With r²SCAN+SOC, we obtain for Pb5SSe3Te in Cm (remark: doubtful: it includes the strain energy of another functional's geometry) a formation energy per atom of -0.53 eV atom⁻¹.
Calculations on Ru5RhCo10 in C222 with PBEsol yield a formation energy per atom of 0.13 eV atom⁻¹.
With HSE06, we obtain for Sn5GeSi2C2 in Cm a formation energy per atom of 0.54 eV atom⁻¹.
With RPA@r²SCAN, we obtain for Mg2NF in I41/amd a formation energy per atom of -2.01 eV atom⁻¹.